First-principles data

- CeSr2LiTe4 (P2/m): r2SCAN+rVV10 shifted to the HSE06 gap long-wavelength refractive index 2.44, high-frequency dielectric constant ε_∞ 5.95, refractive index n (λ = 589 nm) 2.65, birefringence Δn at long wavelengths 0.074, birefringence Δn at 589 nm 0.104, E_onset (direct absorption, α = 1/μm) 2.55 eV